DFT results

When TiNiCu2 (I4/mmm, tetragonal) is calculated with G₀W₀@r²SCAN, the lifetime of electrons at 2 eV by G0W0 is 2.8 fs, the inelastic mean free path of electrons at 2 eV by G0W0 is 1.0 nm, the inelastic mean free path of electrons at 5 eV by G0W0 is 0.8 nm, the lifetime of holes at 2 eV by G0W0 is 7.1 fs and the inelastic mean free path of holes at 2 eV by G0W0 is 1.2 nm.
We ran r2SCAN on Ta3Mn (Immm, orthorhombic) and found that its formation energy is 0.0 eV per atom.
When Y2MgGe2 (P4/mbm, tetragonal) is calculated with HSE06 + SOC, the undoped Seebeck coefficient (300 K) is 1 μV/K, the undoped Seebeck coefficient (600 K) is 3 μV/K and the undoped Seebeck coefficient (900 K) is 5 μV/K.
When RbClF2 (P63/mmc) is calculated with r2SCAN, the field gradient Vzz (Rb) is 7.13 ×10²¹ V/m², the field gradient's asymmetry (Rb) is 0.00, the quadrupole coupling size (Rb) is 23.0 MHz, the highest NQR line (Rb) is 11.5 MHz, the field gradient Vzz (Cl) is 72.7 ×10²¹ V/m² and the field gradient's asymmetry (Cl) is 0.00.
When RbAsClF3 (P-1, triclinic) is calculated with r²SCAN shifted to the HSE06 gap, the refractive index at long wavelengths is 1.63, the electronic permittivity is 2.67, the refractive index at 589 nm is 1.66, the birefringence at long wavelengths is 0.133, the birefringence at 589 nm is 0.150 and the Abbe number is 35.
When Cu15Sb4BS20 (I-4, tetragonal) is calculated with r2SCAN, the volume is 19 Å³ per atom.
We ran r²SCAN+U on LiNiFeF6 (P42nm, tetragonal) and found that its magnetic moment is 0.3 μB per atom.
When FeSi2 (P42/mnm, tetragonal) is calculated with SevenNet-0 (machine-learned potential), the lowest optical phonon at the zone centre (negative if imaginary) is -156.9 cm⁻¹.
We ran r2SCAN on Y3IrPt2In2Sn (Amm2, orthorhombic) and found that its states at the Fermi level per eV per atom of its element (Sn 5p) is 0.53.
We ran r2SCAN on GaCr2V2Se8 (Imm2, orthorhombic) and found that its states at the Fermi level per eV per atom of its element (Ga 4s) is 0.010, its states at the Fermi level per eV per atom of its element (Ga 4p) is 0.014, its states at the Fermi level per eV per atom of its element (Cr 3d) is 0.073, its states at the Fermi level per eV per atom of its element (V 3d) is 0.47 and its states at the Fermi level per eV per atom of its element (Se 4p) is 0.043.
When TiNi6Sb (P4/mmm, tetragonal) is calculated with MACE-MPA-0 (machine-learned potential), the bulk modulus is 172 GPa.
When BaZn2Si2O7 (Cmcm) is calculated with r2SCAN, the rms displacement along one axis at 0 K (Ba) is 0.041 Å, the rms displacement along one axis at 0 K (Zn) is 0.043 Å, the rms displacement along one axis at 0 K (Si) is 0.043 Å and the rms displacement along one axis at 0 K (O) is 0.060 Å.
We ran r²SCAN+U on CoPO4 (Pc) and found that its mean Bader charge (Co) is 1.80 e, its mean Bader charge (P) is 3.90 e and its mean Bader charge (O) is -1.42 e.
When n-type carriers in wurtzite BeS is calculated with r²SCAN + SOC, the Seebeck coefficient at 600 K (doping 1e+18 per cm³) is -536 μV/K, the Seebeck coefficient at 600 K (doping 1e+19 per cm³) is -340 μV/K, the Seebeck coefficient at 600 K (doping 1e+20 per cm³) is -160 μV/K and the Seebeck coefficient at 600 K (doping 1e+21 per cm³) is -105 μV/K.
We ran r²SCAN+rVV10 with HSE06 band edges on the Ag3AsSe3(11-20)/MoO3(100) interface and found that its valence offset (film less substrate) is 2.96 eV and its conduction offset (film less substrate) is 1.10 eV.
We ran r2SCAN on YIr5Si2 (Immm, orthorhombic) and found that its states at the Fermi level per eV per atom of its element (Y 4d) is 0.39, its states at the Fermi level per eV per atom of its element (Ir 5d) is 0.84 and its states at the Fermi level per eV per atom of its element (Si 3p) is 0.21.
When AgZnInTe3 (Cm, monoclinic) is calculated with MACE-MPA-0 (machine-learned potential), the shear modulus (Hill average) is 13.75 GPa, the Young's modulus (Hill average) is 36.86 GPa, the Poisson's ratio (Hill average) is 0.340, the longitudinal speed of sound in a polycrystal is 3.183 km/s, the transverse speed of sound in a polycrystal is 1.568 km/s and the elastic Debye temperature is 163.1 K.
When La2Bi4O9 (C2, monoclinic) is calculated with r2SCAN (remark: signs depend on the cell's orientation), the piezoelectric stress coefficient (e14) is 0.80 C/m², the piezoelectric stress coefficient (e16) is 0.79 C/m², the piezoelectric stress coefficient (e21) is 0.22 C/m², the piezoelectric stress coefficient (e22) is 0.70 C/m², the piezoelectric stress coefficient (e23) is 0.35 C/m² and the piezoelectric stress coefficient (e25) is 0.13 C/m².
When TiLiB (Cmcm) is calculated with r2SCAN, the lowest optical phonon at the zone centre (negative if imaginary) is 208.3 cm⁻¹.
We ran r²SCAN with HSE06 band edges on As on Ge's site in GeSi7 (P-43m) (in the growth that favours it most) and found that its formation energy with Fermi level at valence band top (charge +1) is -0.23 eV and its formation energy with Fermi level at valence band top (charge 0) is 0.71 eV.
When V4Re (R-3m) is calculated with r2SCAN, the volume is 13 Å³ per atom.
When CaSn2F11 (Ibam) is calculated with r2SCAN, the magnetisation is 0.051 T.
We ran r²SCAN+U on Li10MnO6 (Pnma, orthorhombic) and found that its largest atomic moment is 3.88 μB, its magnetisation is 0.00 T and its lead of parallel spins over the best other order is -120.8 meV per magnetic atom.
We ran r2SCAN on YNi2Zn (P63/mmc, hexagonal) and found that its field gradient Vzz (Y) is -6.56 ×10²¹ V/m², its field gradient's asymmetry (Y) is 0.00, its field gradient Vzz (Ni) is 1.63 ×10²¹ V/m², its field gradient's asymmetry (Ni) is 0.00, its quadrupole coupling size (Ni) is 6.39 MHz and its highest NQR line (Ni) is 3.19 MHz.
When K2Cu(CO3)2 (Fdd2, orthorhombic) is calculated with r²SCAN+rVV10, the magnetic moment is 0.1 μB per atom.
We ran r2SCAN on ZrNi6Si4 (P-6m2, hexagonal) and found that its absorption of a small sphere in water (400 to 700 nm) is 13 μm²/μm³ and its absorption of a small sphere in water (700 to 1350 nm) is 5.7 μm²/μm³.
When BaZn2P2 (I4/mmm, tetragonal) is calculated with HSE06 + SOC, the undoped conductivity over relaxation time (300 K) is 4e-05 ×10¹⁸ per Ω m s, the undoped conductivity over relaxation time (600 K) is 0.019 ×10¹⁸ per Ω m s and the undoped conductivity over relaxation time (900 K) is 0.20 ×10¹⁸ per Ω m s.
When Mg(HSeO3)2 (P21/c, monoclinic) is calculated with r2SCAN, the Frohlich coupling (hole) is 7.1 and the Frohlich coupling (electron) is 3.4.
We ran HSE06 on a C–H defect pair (C(S)–H(i)) in molybdenite (MoS2) (P63/mmc, hexagonal) and found that its binding energy (positive if they attract) (C_S(-1) + H_i(0) → C_S–H_i(-1)) is 3.61 eV.
We ran HSE06 on Tl2Y2US6 (C2/m, monoclinic) and found that its calculated band gap is 2.5 eV.
We ran r²SCAN+rVV10 on C2H3N (Cmc21) and found that its bulk over shear modulus is 1.62, its longitudinal sound speed is 4.34 km/s, its transverse sound speed is 2.52 km/s, its mean sound speed is 2.80 km/s, its Debye temperature is 395 K and its minimum lattice thermal conductivity is 1.2 W/(m K).
We ran r2SCAN on NiScPa2S5 (Cmc21, orthorhombic) and found that its electrons per atom (filled shells, S 3p) is 4.4 and its band centre from the Fermi level (filled shells, S 3p) is -4.92 eV.